DFT results

Task: estimate the DFT (r2SCAN) result for a (1 1 2)-oriented Hf8Ga4N surface in P4/mmm.
Answer: surface formation energy 1.85 J/m²

Q: What does DFT (r2SCAN) give for a (1 1 0)-oriented Tm2NiSn6 surface in Cmmm (outermost layer Sn, subsurface Tm)?
A: The surface formation energy is 0.94 J/m².

Q: What does DFT (r2SCAN) give for the (001) surface of Cr4CoAl3 in P4/mmm?
A: The surface formation energy is 2.03 J/m².

Q: What does DFT (r2SCAN) give for a (0 0 1)-oriented NiAuIn4 surface in P4/mmm (non-spin-polarized)?
A: The surface formation energy is 0.90 J/m².